Calculated properties

Task: estimate the r2SCAN+rVV10 result for CaBe2As2 (P-3m1, trigonal).
Answer: density ρ 3.95 g cm⁻³, ΔE vs. competing phases -116 meV atom⁻¹ and cohesive energy 3.99 eV per atom

Experiment gives InOCl (Pmmn) a density of 4.64 g/cm³.
Task: estimate the r2SCAN+rVV10 result for InOCl (Pmmn).
Answer: density ρ 4.75 g cm⁻³, ΔE vs. competing phases -5 meV atom⁻¹ and cohesive energy 3.98 eV per atom